DFT results

HSE06 predicts that MnFe3 (Pm-3n) (remark: doubtful: the cell and its end members may not have kept one structure) has a mixing enthalpy (reference states: Mn and Fe, both in space group Pm$\bar{3}$n) of -349.4 meV per atom.